{"formula": "ordered Hf0.25Ti0.75N", "sg": "P4/mmm", "xc": "HSEsol", "calculated VBM–CBM gap [eV]": 0.0}
{"formula": "Ba2HgGa2O6", "sg": "R-3m", "xc": "HSE06@PBE", "calculated VBM–CBM gap [eV]": 2.1}
{"formula": "WFeP (tungsten iron phosphide)", "sg": "Pnma", "xc": "r2SCAN meta-GGA", "calculated VBM–CBM gap [eV]": 0.0}
{"formula": "K2TaNbO6 (potassium tantalum niobium oxide)", "sg": "Cm", "xc": "HSE06 hybrid DFT", "calculated VBM–CBM gap [eV]": 3.6, "expt.": "KTa0.5Nb0.5O3 (alloy): band gap 3.6 eV"}
{"formula": "NiAs-type SnCu", "case": "+2.4% isotropic strain within the (0001) plane", "xc": "DFT (PBE)", "calculated VBM–CBM gap [eV]": 0.0}
{"formula": "NaBaP", "sg": "P-62m", "xc": "r2SCAN meta-GGA", "calculated VBM–CBM gap [eV]": 1.2}
{"formula": "ordered AlP0.5As0.5", "sg": "Cm", "xc": "rSCAN", "calculated VBM–CBM gap [eV]": 1.8}
{"formula": "Zr3Ta5C8 (zirconium tantalum carbide)", "sg": "R-3m", "case": "ε_[0001] = +1.6%, uniaxial", "xc": "DFT (PBEsol)", "calculated VBM–CBM gap [eV]": 0.0}